| Compound | Symmetry | Case | Method | Remark | Room-temperature resistivity [μΩ cm] |
|---|---|---|---|---|---|
| Pr3Ni4Ge4 | Immm | - | r2SCAN meta-GGA | - | 55.0 |
| Ag2AuZn | I4/mmm | - | r2SCAN meta-GGA | - | 5.6 |
| RhZn | Pm-3m | - | r2SCAN meta-GGA | - | 4.6 |
| Zr2WV3 | R-3m | - | r2SCAN meta-GGA | doubtful | 90.0 |
| MnRh4Zn3 | Pmmm | - | GGA-PBEsol | - | 13.0 |
| Al2RhRu | Fm-3m | fixed RuNiAl2 cell | r2SCAN meta-GGA | - | 2.3 |
| stumpflite (PtSb) | - | - | PBEsol+SOC | - | 20.0 |
| B2 ruthenium monosilicide | - | - | r2SCAN meta-GGA | - | 4.6 |